Computed values

PdSi2Se5 [Cm, no. 8] by r2SCAN+rVV10 → volume of the conventional unit cell 405.3 Å³, number of atoms in the cell 16
SnC [P3m1] by DFT (r2SCAN) → volume of the conventional unit cell 160.7 Å³, number of formula units Z 5, volume per atom 16.07 Å³